## orthorhombic BiSbSe3 [Pnma]
r2SCAN+rVV10 results
cell volume per atom: 28.0 A^3/atom

## 6H-CSi, started as P63mc
PBE+D3(BJ) results
remark: doubtful: it includes the strain energy of another functional's geometry
ΔH$_f$: -0.37 eV atom⁻¹
expt.: formation enthalpy -65.2 kJ/mol (6H, 298 K)

## MoS$_2$, two-dimensional crystal, -2.4% biaxial strain in its plane
non-SCC DFTB+LJ (tight binding) results
calculated E$_g$^dir: 1.971 eV

## O$_{24}$Pr$_4$Rh$_7$Sc$_5$ [P-1, no. 2]
hybrid DFT (HSE06) results
remark: 4f levels left out
calculated E$_g$ (direct): 2.49 eV